Computed values

MgZn2S3 (Imm2) by r²SCAN => frequency of the highest polar LO mode 404 cm⁻¹
Zr2CoAs2 (P63/mmc) by r²SCAN => elastic stiffness coefficient c33 174.1 GPa, elastic stiffness coefficient c44 101.1 GPa, largest local magnetic moment (spin contribution) 0.926 μ_B, νH 0.275, isotropic aggregate VP 5.728 km/s, transverse elastic wave velocity in the polycrystal 3.190 km/s
MnCo2NiGa4 (R-3m) by r²SCAN => total magnetic moment per atom 0.70 Bohr magnetons per atom
La6Al3Ga2Ge (C2) by HSE03 => mean density of states in a window of roughly ±0.4 eV centred on EF 0.811 states/eV per atom
Ag3VTe4 (Pmn21) by r²SCAN+rVV10 shifted to the HSE06 gap => refractive index extrapolated to infinite wavelength 3.83, ε∞ 14.7, n(589 nm) 3.65, long-wavelength birefringence 0.067, birefringence at 589 nm 0.709, direct-transition absorption onset at α = 1 × 10⁴ cm⁻¹ 1.02 eV
B2Al3N5 (Imm2) by GGA-PBEsol => K0 251 GPa
ZrCuGeAs (P4/nmm) by r²SCAN => density of states at the Fermi level 0.14 per eV per atom
ZrTi3Fe4 (P4/mmm) by r²SCAN => saturation magnetization 0.26 T, spin polarization P at the Fermi energy -19 %
RbZnBr3 (Cmc21) by r²SCAN+rVV10 => effective mass of electrons 0.35 m_e
TlLa3O6 (Cmc21) by r²SCAN => ⟨q_Bader⟩(Tl) 1.38 e, ⟨q_Bader⟩(La) 2.14 e, ⟨q_Bader⟩(O) -1.30 e
W3MoSe8 (P-6m2), at 600 K by r²SCAN+rVV10 => κph ∥ a 26 W/m·K, phonon thermal conductivity along b 26 W/m·K, lattice part of the thermal conductivity along c 0.72 W/m·K
MgZrRhPd (F-43m) by r²SCAN => E_f -0.74 eV per atom